Computed values

[GFN1-xTB (tight binding)] W4S3Se5 (P3m1, No. 156) (remark: doubtful: it relaxed to a cell whose proportions differ from the given one's by over 8%; without LO-TO splitting): highest-frequency Γ mode without LO–TO splitting = 417 1/cm